Calculated properties

DFT-LDA gives HfTa3C4 (Cmmm) a density of states within about 0.2 eV of the Fermi level of 0.295 states/eV per atom.